Computed values

Q: What does MACE-MPA-0 (machine-learned potential) give for Ir$_2$NiCoAl$_4$ in Cmmm, #65?
A: The cell volume is 204.9 Å³, the number of atoms in the cell is 16 and the volume per atom is 12.80 Å³.